First-principles data

[r2SCAN] Ac2GaSi (P2_1/m, no. 11): E_hull = 5 meV per atom, cohesive energy per atom = 4.31 eV per atom, D(E_F) = 0.44 per eV per atom, unenhanced Sommerfeld coefficient γ = 4.12 mJ/(mol K²), ρ = 7.65 g/cm3, E_form (SOC) = -0.672 eV per atom
[r2SCAN] RbHfF5 (Cmce): vibrational entropy at 50 K = 25.2 J/(mol K), vibrational entropy at 100 K = 66.5 J/(mol K), vibrational entropy at 200 K = 140.0 J/(mol K), vibrational entropy at 298 K = 196.0 J/(mol K), vibrational entropy at 600 K = 307.3 J/(mol K), vibrational entropy at 1000 K = 394.1 J/(mol K)
[r2SCAN] Mn3FeAs2 (Ibam, no. 72): E_hull = 16 meV per atom, cohesive energy per atom = 3.69 eV per atom, D(E_F) = 0.31 per eV per atom, unenhanced Sommerfeld coefficient γ = 4.38 mJ/(mol K²), ρ = 6.81 g/cm3
[r2SCAN] Nd3PuN4 (P2/c, no. 13) (remark: 4f levels left out): E_hull = 2 meV per atom, D(E_F) = 0.35 per eV per atom, unenhanced Sommerfeld coefficient γ = 6.56 mJ/(mol K²), ρ = 9.20 g/cm3, net magnetisation without the 4f contribution = 0.00 μB per formula unit